ordered Mg$_{0.25}$Cd$_{0.5}$Zn$_{0.25}$Te (space group R3m) by r2SCAN => lowest optical phonon at the zone centre (negative if imaginary) 24.63 cm⁻¹
KLi2Sb (space group Fm-3m) by HSE06 => lowest optical phonon at the zone centre (negative if imaginary) 123.3 cm⁻¹
NbSi$_2$ (space group Cmcm) by PBEsol => lowest optical phonon at the zone centre (negative if imaginary) 111.7 cm⁻¹
VGa (space group Cmcm) by PET-MAD-S 1.6 (machine-learned potential) => lowest optical phonon at the zone centre (negative if imaginary) 59.03 cm⁻¹
ScZn$_2$Al$_3$ (space group P6/mmm) by r2SCAN => lowest optical phonon at the zone centre (negative if imaginary) 60.29 cm⁻¹
SnSiC (space group P$\bar{3}$m1), -1.5% uniaxial strain along [1-100] by HSE06 => lowest optical phonon at the zone centre (negative if imaginary) 81.49 cm⁻¹
RhGaS (space group Pmn2$_1$), +1% uniaxial strain along [010] by r2SCAN => lowest optical phonon at the zone centre (negative if imaginary) 85.60 cm⁻¹
CoNi$_7$ (space group Fm$\bar{3}$m), on the lattice of CoIr7 by HISS (remark: doubtful) => lowest optical phonon at the zone centre (negative if imaginary) 102.4 cm⁻¹
V2MoTe6 (space group C2/m), -1.5% uniaxial strain along [010] by rVV10 => lowest optical phonon at the zone centre (negative if imaginary) 54.40 cm⁻¹
ZrOHI (space group R$\bar{3}$m), at 2 GPa by rVV10 => lowest optical phonon at the zone centre (negative if imaginary) 57.06 cm⁻¹
HfSn3SSe7 (space group P3m1) by r²SCAN+D3(BJ) => lowest optical phonon at the zone centre (negative if imaginary) 14.65 cm⁻¹
NbTi$_5$C$_6$ (space group P$\bar{3}$m1), +1.5% uniaxial strain along [0001] by r2SCAN => lowest optical phonon at the zone centre (negative if imaginary) 104.5 cm⁻¹